First-principles data

crystal & space group & theory & K root mean square displacement (1D RMSD) at 298 K [Å] & Si root mean square displacement (1D RMSD) at 298 K [Å] & O root mean square displacement (1D RMSD) at 298 K [Å] \\
\hline
hexagonal K2O9Si4 & P6_3/m & r2SCAN & 0.116 & 0.062 & 0.088 \\